At the PBEsol+DMFT level, a (10-11) slab of Pd2AuSi4 (space group R-3m) (10.0 Å thick film) shows a max. long-lived d moment (PM state) of 0.027 μ_B, a largest instantaneous d-shell moment m_inst of 0.791 μ_B and a quasi-particle mass in units of the bare band mass of 1.003.
According to r2SCAN+rVV10, BaCuAl (space group P4/nmm) has an ε″ (interband, 3 eV) of 8.8 and an ε″ (interband, 5 eV) of 4.2.
At the r2SCAN+rVV10 level, the NdRhO3(001)/Ba2NF(10-14) interface shows a work of interfacial separation of 1.37 J m-2, a minimum atom–atom distance between film and substrate of 1.94 angstrom and a potential step due to the interface dipole of 2.14 eV.
At the r2SCAN+U level, Nd2CuO4 (space group Cmce) shows a maximum sphere-projected spin moment ms without 4f moments of 0.61 μ_B, a mean spin splitting ⟨ΔEs⟩ of the filled bands (topmost 1 eV) of 0.014 eV, an avg. spin splitting (CBM to CBM + 1 eV) of 0.006 eV and a total energy of the lowest non-AM ordering minus that of the lowest AM ordering of 0.0 meV per magnetic atom.
At the r2SCAN+U+rVV10 level, Rb4FeSbCl12 (space group P4/mmm) shows a shortest Sb–Cl distance of 2.39 angstrom, a shortest Fe–Cl distance of 2.40 angstrom and a shortest Rb–Cl distance of 3.33 angstrom.
At the r2SCAN+rVV10 level, Ta2Se5 (space group P21/m) (no spin) shows an atomic volume of 22.9 Å3/atom.
According to B3LYP, cubic pyrochlore Cd2Re2O7 (remark: in its own antiferromagnetic order) has a net magnetic moment μ of 0.00 Bohr magnetons per atom.
According to r2SCAN+rVV10, C16H10N4O2 (space group P-1) has an atomic volume of 9.8 Å3/atom.
At the r2SCAN + spin-orbit coupling level, Fe7Ga3 (space group C2/m) shows an anisotropy constant K of 0.94 MJ/m³, a magnetic anisotropy energy (MAE) of 0.10 meV per magnetic atom, a magnetic anisotropy field HK of 1.4 T, a hardness parameter κ of 0.65, a BH_max limit of 560 kJ/m³ and a magnetization due to electron spin of 1.68 T.
According to r2SCAN shifted to the HSE06 gap, Li2AgTcCl8 (space group C2/m) has a computed blueshift of the absorption onset from the bandgap of 0.02 eV, an E_onset (direct absorption, α = 10/μm) of 1.37 eV and a maximum theoretical PV efficiency for a 0.5-micrometer-thick absorber (direct absorption only) of 33.1 %.
According to HSE06, BiAlCl6 (space group P2_1/c) has a computed minimum direct band gap of 5.03 eV, a bandgap calculated with spin–orbit coupling (SOC) of 4.09 eV and a computed minimum direct band gap with spin-orbit coupling of 4.17 eV.
At the r2SCANh level, YFe2O5 (space group Pbam) shows a computed minimum direct band gap of 2.12 eV, a density of 5.38 g/cm³ and a signed distance to the hull of all other phases (positive above) of 32 meV atom⁻¹.
At the HSE06 + spin-orbit coupling level, Si0.625Ge0.375/Ge on Ge(001) shows a conduction band offset of Ge with respect to Si0.625Ge0.375 of 0.459 eV, a valence band offset of Si0.625Ge0.375 with respect to Ge of -0.346 eV, a computed band gap Eg of Si0.625Ge0.375 of 0.602 eV and a computed band gap Eg of Ge of 0.716 eV.
According to HSE06, Te_i in Te2O3F2 (space group P-1) has a charge-state transition level (−4/−3) referenced to the VBM of 3.99 eV and a charge-state transition level (−4/−3) under the CBM of 0.67 eV.
According to HSE06 + spin-orbit coupling, p-type carriers in MgBeSe2 (space group I-42d) has a max. power factor/τ (T = 300 K) of 8.6 ×10¹⁰ W/(m K² s), a max. power factor/τ (T = 600 K) of 27 ×10¹⁰ W/(m K² s) and a max. power factor/τ (T = 900 K) of 47 ×10¹⁰ W/(m K² s).
According to HSE06 + spin-orbit coupling, mobile electrons in CdAl4O7 (space group C2/c) has an absolute Seebeck coefficient S(T = 600 K) at doping level N = 1e+18 cm⁻³ of -472 uV/K, an absolute Seebeck coefficient S(T = 600 K) at doping level N = 1e+19 cm⁻³ of -277 uV/K and an absolute Seebeck coefficient S(T = 600 K) at doping level N = 1e+20 cm⁻³ of -109 uV/K.
At the r²SCAN level, TaV2Pd8 (space group C2/m) shows a magnitude of the V quadrupole coupling constant of 0.982 MHz and a highest V NQR frequency of 0.193 MHz.
According to GGA-PBEsol, P_Se (next to 3 Cd and 1 Hg) in Cd2Hg2SSe3 (space group R3m) (1 out of 12) has a substitutional energy of 1.65 eV.
At the r2SCAN+U level, CrSO4·3H2O (space group Cc) shows a second-order elastic constant C11 of 53.3 GPa, a second-order elastic constant C12 of 27.2 GPa, a second-order elastic constant C13 of 31.2 GPa, a second-order elastic constant C22 of 60.6 GPa, a second-order elastic constant C23 of 28.6 GPa and a second-order elastic constant C33 of 106 GPa.
At the r²SCAN level, BaCaMg6 (space group Amm2) shows an average QTAIM charge of Ba of 0.85 e, an average QTAIM charge of Ca of 1.26 e and an average QTAIM charge of Mg of -0.35 e.
At the r²SCAN level, Hf7As4 (space group C2/m) shows a second-order elastic constant C11 of 221 GPa, a second-order elastic constant C12 of 99.2 GPa, a second-order elastic constant C13 of 117 GPa, a second-order elastic constant C22 of 229 GPa, a second-order elastic constant C23 of 111 GPa and a second-order elastic constant C33 of 198 GPa.
According to r2SCAN+U, Ni6O7 (space group P-1) (at 300 K) has a 50% thermal conductivity accumulation frequency of 83 1/cm and a 90% thermal conductivity accumulation frequency of 158 1/cm.
According to r²SCAN, Al6MoWCo4 (space group I4/mmm) has a lowest optical-branch frequency at the BZ center (negative for an imaginary mode) of 115.2 1/cm.
According to r²SCAN, Hf2ZrZn (space group P4/mmm) has a Vzz(Hf) of 3.49 ×10²¹ V/m², a quadrupole asymmetry parameter for hafnium of 0.00, a magnitude of the Hf quadrupole coupling constant of 285 MHz, a highest Hf NQR frequency of 61.0 MHz, a Vzz(Zr) of -1.22 ×10²¹ V/m² and a quadrupole asymmetry parameter for zirconium of 0.00.